Calculated properties

* tetragonal Mn2Au [I4/mmm], double counting: fixed, kelvin: 600: PBEsol+DMFT at 600 K with a fixed double counting magnetic ions' share of the states at the poorer edge of the gap by DMFT, taken as 0 if there is no gap or a wide band sets it 0.0 %
* monoclinic CaCu2MnO6 [C2/m], double counting: following, kelvin: 600: PBEsol+DMFT at 600 K magnetic ions' share of the states at the poorer edge of the gap by DMFT, taken as 0 if there is no gap or a wide band sets it 32 %
* Cr2SiO4 [Fddd], double counting: following, kelvin: 600: PBEsol+DMFT at 600 K magnetic ions' share of the states at the poorer edge of the gap by DMFT, taken as 0 if there is no gap or a wide band sets it 81 %, mean lasting moment of the Cr atoms by DMFT 3.9 μB
* Sr2CoTeO6 [P21/c]: PBEsol+DMFT at 600 K magnetic ions' share of the states at the poorer edge of the gap by DMFT, taken as 0 if there is no gap or a wide band sets it 8 %, mean lasting moment of the Co atoms by DMFT 2.8 μB